Computed values

Calculations on rhombohedral BaSn<sub>2</sub>Sb<sub>2</sub> (space group R-3m, #166) with r2SCAN+rVV10 yield a cell volume (hexagonal axes) of 509.3 Å³ and a number of formula units Z of 3.
With r2SCAN+rVV10, we obtain for Cs2TeI4Br2 (space group I4/mmm) a cell volume V (18 atoms) of 748.6 Å³.
With vdW-DF-cx, we obtain for B2 YRh (space group Pm-3m, #221) a cell volume V (2 atoms) of 38.64 Å³ and a volume per atom of 19.32 Å³.
With r2SCAN, we obtain for tetragonal Hf<sub>3</sub>Si<sub>5</sub> (space group I4<sub>1</sub>/amd, #141) a cell volume of 1048 Å³ and a number of formula units Z of 8.
With HSE06+D3, we obtain for rhombohedral SnSb<sub>2</sub>Te<sub>4</sub> (space group R-3m, #166) a conventional cell volume (hexagonal axes) of 638.6 Å³ and a number of atoms in the cell of 21.
Calculations on TiMnInC (space group P63mc) with PBEsol yield a cell volume (Z = 2) of 106.3 Å³ and a volume per atom of 13.29 Å³.
Calculations on hexagonal Au<sub>2</sub>InSn (space group P-6m2, #187) with PBEsol yield a volume of the unit cell of 88.25 Å³ and a number of formula units Z of 1.
Calculations on colquiriite-type LiSrAlF<sub>6</sub> with PBE+D3 yield a volume of the unit cell (Z = 2) of 232.7 Å³ and a volume per atom of 12.93 Å³.